Computed values

- scandium nickel ruthenium carbide ScNiRu2C (P4/mmm): r²SCAN energy of formation -0.32 eV per atom
- SrLaAuO3 (Cmcm), holes: HSE06 + spin-orbit coupling highest power factor over relaxation time (300 K) 11 ×10¹⁰ W/(m K² s), highest power factor over relaxation time (600 K) 17 ×10¹⁰ W/(m K² s), highest power factor over relaxation time (900 K) 19 ×10¹⁰ W/(m K² s)
- Mg-Ru-In compound MgRuIn2 (Cmcm): r²SCAN quadrupole coupling size (Ru) 25.1 MHz, highest NQR line (Ru) 7.28 MHz, field gradient Vzz (In) -12.9 ×10²¹ V/m², field gradient's asymmetry (In) 0.63, quadrupole coupling size (In) 240 MHz, highest NQR line (In) 38.8 MHz
- Zr6IrCu5 (Cmmm), (010) surface, 6.8 Å film: PBEsol density of states within about 0.2 eV of the Fermi level 1.164 states/eV per atom
- Ni-Rh-Ga compound NiRh6Ga (C2/m): r²SCAN bulk modulus 248 GPa
- ordered Hf0.5Zr0.5O2 (Pc), tantalum–silicon complex (Ta_Hf–Si_Hf), long-range-ordered alloy: HSE06 (remark: some electrons of Si_Hf–Ta_Hf(-4) may be the host's own; Si_Hf–Ta_Hf(-4) may not be converged) net spin moment (charge -4) 1 μB
- amorphous Sr20Ti20O60, barium on the strontium site (Ba_Sr), mean across sites: r²SCAN (remark: the same calculation in HSE06 failed its lab check; a learned potential made the glass) transition level above valence band (+1/0) 0.10 eV, transition level above valence band (0/-1) 3.40 eV
- Ta-Ru-Pt compound Ta5Ru6Pt (Immm): r²SCAN energy of formation -0.43 eV per atom